Calculated properties

Calculations on AgCu6 in R-3 with EAM (force field) yield a volume of the conventional unit cell (hexagonal axes, 21 atoms) of 266.9 Å³. Calculations on LiO<sub>8</sub>P<sub>3</sub> in C2/m with r2SCAN yield a cell volume (Z = 2) of 266.1 Å³ and a volume per atom of 11.09 Å³. Calculations on Ga<sub>2</sub>N<sub>3</sub>Ti<sub>5</sub> in R-3m with r2SCAN yield a unit cell volume (hexagonal axes, 30 atoms) of 366.3 Å³. With r2SCAN, we obtain for MnRh2As in Immm a cell volume V of 113.0 Å³ and a number of atoms in the cell of 8. With PET-OMat-S (machine-learned potential), we obtain for CTiV in P3m1 a unit-cell volume of 35.94 Å³, a number of formula units Z of 1 and a volume per atom of 11.98 Å³. With HSE06, we obtain for Mg<sub>2</sub>N<sub>2</sub>Zn in I4/mmm a conventional cell volume (Z = 2) of 119.2 Å³. With MS1, we obtain for Au<sub>5</sub>Y in F-43m a unit-cell volume (Z = 4) of 453.0 Å³. Calculations on Hg<sub>2</sub>STe in P-4m2 with Stillinger-Weber (force field) yield a volume of the conventional unit cell of 116.3 Å³ and a number of formula units Z of 1. Calculations on titanium dioxide (TiO<sub>2</sub>) in P6<sub>3</sub>/mmc with r2SCAN yield a unit cell volume of 292.2 Å³, a number of atoms in the cell of 12 and a volume per atom of 24.35 Å³. With PET-MAD-S 1.6 (machine-learned potential), we obtain for β-NiZn in Pm-3m a conventional cell volume of 23.05 Å³, a number of formula units Z of 1 and a volume per atom of 11.52 Å³. Calculations on Fe4Pt3Ni in C2/m with r2SCAN yield a unit cell volume of 212.6 Å³, a number of atoms in the cell of 16 and a volume per atom of 13.29 Å³. Calculations on potassium carbide (K<sub>2</sub>C<sub>2</sub>) in I4<sub>1</sub>/acd with r2SCAN+rVV10 yield a cell volume V of 825.6 Å³, a number of formula units Z of 8 and a volume per atom of 25.80 Å³.